{"formula": "CuHf4N2S", "sg": "#187", "xc": "optB88-vdW", "unit cell volume [Å³]": 117.4, "number of atoms in the cell": 8}
{"formula": "AlInScN3", "sg": "#156", "xc": "SevenNet-0 (machine-learned potential)", "cell volume V [Å³]": 66.49, "number of atoms in the cell": 6}